{"formula": "Al4GaAs5", "sg": "I-4m2, #119", "case": "uniaxial [110] strain of +2%, laterally clamped", "xc": "B3PW91", "computed smallest valence-to-conduction band gap at the same k-point [eV]": 2.412}
{"formula": "HfSn2SSe5", "sg": "P3m1", "case": "-0.75% uniaxial strain along [1-100]", "xc": "rev-vdW-DF2", "volume [Å3/atom]": 25}